{"formula": "Ba2CaCdC4O12", "sg": "Pm", "xc": "mBEEF", "unit cell volume (Z = 1) [Å³]": 274.1}
{"formula": "RhGeO4", "sg": "I4_1md, no. 109", "xc": "r2SCAN meta-GGA", "unit cell volume (24 atoms) [Å³]": 237.1}